Simulation summary

GdRuIrSi2 in #119 / r2SCAN / formation energy: -1.08 eV per atom
ZrCl4 in #13, evaluated at temperature T = 300 K / r2SCAN+rVV10 / frequency below which heat is carried (50%): 31 cm-1 / frequency below which heat is carried (90%): 136 cm-1
InS in #71 / r2SCAN+rVV10 / elastic constant (C44): 21.6 GPa / elastic constant (C55): 4.9 GPa / elastic constant (C66): 27.6 GPa
Zr2Cu in #12 / r2SCAN / plasma frequency: 2.97 eV / rms Fermi velocity: 2.66 ×10⁵ m/s / resistivity times mean free path: 16.0 ×10⁻¹⁶ Ω m² / lowest plasma frequency: 2.31 eV / highest plasma frequency: 3.42 eV / resistivity times mean free path along best axis: 12.0 ×10⁻¹⁶ Ω m²